With r2SCAN+rVV10, we obtain for a LaOS(111)/GaAs(110) junction an ideal work of separation of 0.448 J/m2, a closest atomic contact across the interface of 2.36 Å and an interface dipole of -1.06 eV. With r2SCAN+rVV10, we obtain for a Nb2AlC(10-10)/NbRu(101) junction an ideal work of separation of 3.33 J/m2, a closest atomic contact across the interface of 2.24 Å and a work function of Nb2AlC minus that of NbRu of -0.314 eV.